DFT results

Ti2FeRuAl4 [P-4m2, #115]
functional: HSE06
volume of the unit cell (8 atoms): 109.1 Å³

W2RuCu [I4/mmm, #139]
functional: PBEsol
volume of the conventional unit cell: 112.4 Å³
number of atoms in the cell: 8

NaKPdC2 [P3m1, #156]
functional: sX-LDA
unit cell volume (5 atoms): 101.0 Å³
volume per atom: 20.19 Å³

IrSi2 [Fm-3m, #225]
functional: vdW-DF2
unit-cell volume: 202.7 Å³
number of formula units Z: 4

Ga2PAs [P3m1, #156]
functional: PBEsol
unit cell volume: 85.33 Å³
number of atoms in the cell: 4
volume per atom: 21.33 Å³

Sc2Si [Pnma, #62]
functional: r2SCAN
conventional cell volume (Z = 4): 235.4 Å³

Ba3GaO [Pm-3m, #221]
functional: HSE06
volume of the unit cell (Z = 1): 160.7 Å³
volume per atom: 32.14 Å³

MnGa2Al6 [P-62m, #189]
functional: r2SCAN
unit cell volume: 138.5 Å³
number of atoms in the cell: 9

Li11Mn2Cl15 [Immm, #71]
functional: r2SCAN+U+rVV10
unit cell volume: 1014 Å³
number of formula units Z: 2

GeSi9 [Cm, #8]
functional: PBEsol
cell volume: 406.0 Å³
number of atoms in the cell: 20

ZrCuGe [P-62m, #189]
functional: r2SCAN
cell volume V (9 atoms): 146.0 Å³

Li8GeO6 [P63cm, #185]
functional: r2SCAN
unit cell volume (Z = 2): 276.9 Å³

ZnGeAsP [Pmc21, #26]
functional: HSE06
cell volume V (Z = 2): 171.0 Å³

LaYTe2O2 [Aea2]
functional: r2SCAN
cell volume: 534.2 Å³
number of atoms in the cell: 24

Ag10PtAu [Fmmm, #69]
functional: MACE-MPA-0 (machine-learned potential)
cell volume V (Z = 4): 850.3 Å³
volume per atom: 17.71 Å³

Mg2YBiO6 [R3]
functional: LDA
cell volume (hexagonal axes, Z = 3): 354.2 Å³

DyMnSb2 [P4/nmm]
functional: PET-OMat-S (machine-learned potential)
unit cell volume (8 atoms): 189.9 Å³

ZrSi3C2Ge2 [Pm]
functional: r2SCAN
volume of the conventional unit cell: 131.2 Å³
number of formula units Z: 1

K4PtP2 [R-3m]
functional: PET-OMat-S (machine-learned potential)
conventional cell volume (hexagonal axes): 727.0 Å³
number of formula units Z: 3

Sr5Zn4Ga6 [P-3m1, #164]
functional: r2SCAN
unit-cell volume (15 atoms): 374.5 Å³

zincblende FeN
functional: PBEsol
remark: doubtful
unit cell volume (Z = 4): 73.51 Å³

Ta2N3 [P-4m2, #115]
functional: LDA
volume of the conventional unit cell: 49.50 Å³
number of atoms in the cell: 5

NiSi2 [Fm-3m]
functional: PBEsol
unit cell volume (12 atoms): 156.7 Å³
volume per atom: 13.06 Å³

BaCaF4 [Cmc21, #36]
functional: PBEsol
volume of the unit cell: 416.9 Å³
number of atoms in the cell: 24

In2S2Te [Immm, #71]
functional: PBEsol
volume of the unit cell: 268.1 Å³
number of atoms in the cell: 10

La2Cl3I3 [P-6, #174]
functional: PET-MAD-S 1.6 (machine-learned potential)
cell volume: 258.4 Å³
number of formula units Z: 1

NbMo3 [Fm-3m, #225]
functional: PET-OMAD-S (machine-learned potential)
volume of the conventional unit cell (Z = 4): 252.6 Å³

CaSiAs2S6 [P1, #1]
functional: r2SCAN
unit cell volume: 2087 Å³
number of atoms in the cell: 80

AuIrTeBr2 [P21/m, #11]
functional: r2SCAN+rVV10
unit cell volume (10 atoms): 278.3 Å³

BaZrSe3 [Fddd, #70]
functional: r2SCAN+rVV10
cell volume (80 atoms): 2534 Å³

NdCu2Ge2 [I4/mmm]
functional: r2SCAN
unit-cell volume (10 atoms): 174.3 Å³
volume per atom: 17.43 Å³

Ga3AlN4 [Pm, #6]
functional: PBEsol
conventional cell volume: 92.12 Å³
number of formula units Z: 1